Simulation summary

Formula & Symmetry & Method & Remark & Result \\
\hline
(NH4)2Cu2P6O18·8H2O & P-1 & r²SCAN+U+rVV10 & - & mean atomic volume 9.1 A^3/atom \\
Y2Sn3 & P4/m & DFT-r2SCAN & - & bandgap calculated with spin–orbit coupling (SOC) 0.00 eV \\
Cs2Bi2MnS5 & Pnma & r²SCAN+rVV10 & - & occupied Mn 3d band center relative to the valence band maximum -2.11 eV; 3p orbital population per S atom (occupied states) 4.9; occupied S 3p band center relative to the valence band maximum -2.03 eV \\
MgS2 & Pa-3 & DFT-r2SCAN & - & lowest optical phonon frequency at Γ (imaginary shown as negative) 127.1 cm⁻¹; average lattice thermal conductivity at 300 K 11.55 W/m-K; orientation-averaged phonon thermal conductivity at 300 K for isotopically pure material 11.84 W/m-K \\
CsIn(HPO4)2 & P21/c & DFT-r2SCAN & - & 5p orbital population per Cs atom (occupied states) 6.0; occupied Cs 5p band center relative to the valence band maximum -5.87 eV; 5s orbital population per In atom (occupied states) 0.5; occupied In 5s band center relative to the valence band maximum -6.24 eV; 5p orbital population per In atom (occupied states) 0.8; occupied In 5p band center relative to the valence band maximum -4.56 eV \\
La2NpN4 & Pbam & DFT-HSE06 & - & calculated minimum direct band gap 2.32 eV \\
(Cl3)(AsF6) & P21/c & r²SCAN+rVV10 & - & V_zz(As) -0.63 ×10²¹ V/m²; asymmetry parameter η of the As EFG tensor 0.82; magnitude of e²qQ/h at the As site 4.74 MHz; position of the highest-frequency peak in the arsenic NQR spectrum 2.62 MHz \\
R-3c Ga2O3(0001) on Fm-3m Al(111) & - & r²SCAN+rVV10 & an idealized interface; this method failed its lab check & inverse interfacial capacitance density in the optical limit -0.1 m²/F; EOT adder in the frozen-ion approximation 0.0 Å \\
amorphous Hf0.67Si0.26Al0.07O1.478N0.324 & - & r²SCAN with HSE06's shift & a learned potential made the glass & calculated E_Tauc 4.454 eV; n(633 nm) 2.046 \\
Sc6GeSe2S3 & C2/m & DFT-r2SCAN & - & C11 164 GPa; C12 49.0 GPa; C13 63.2 GPa; C22 163 GPa; C23 64.7 GPa; C33 154 GPa \\
MoMnIrGe & F-43m & DFT-r2SCAN & - & site-resolved magnetic moment (Mo) -0.98 Bohr magnetons; site-resolved magnetic moment (Mn) 3.21 Bohr magnetons; site-resolved magnetic moment (Ir) 0.04 Bohr magnetons \\
aluminium monotelluride (AlTe) & P63/mmc & HSE06 + spin-orbit coupling & - & intrinsic S at T = 900 K (DOS scattering model) 505 μV K⁻¹ \\
Pt7InSi2 & I4/mmm & DFT-r2SCAN & - & lightness (L*) 81; CIELAB a* 1; colour coordinate b* 1; CIELAB chroma 2 \\
Mg(0001)/single-layer MoSSe (S side down) junction & - & r²SCAN+rVV10 & - & unrelaxed work of separation W_sep 0.708 J/m²; vertical distance between the monolayer and the surface 2.61 Å; WF of the contact 3.82 eV \\
Cr2Co & Fd-3m & AM05 & - & mean atomic volume 11.0 A^3/atom \\
SrY4Se6 & Cmcm & r²SCAN+rVV10 & - & Fermi-level DOS projected onto Sr 4d orbitals (per eV per Sr atom) 0.064; Fermi-level DOS projected onto Y 4d orbitals (per eV per Y atom) 0.65; Fermi-level DOS projected onto Se 4p orbitals (per eV per Se atom) 0.061 \\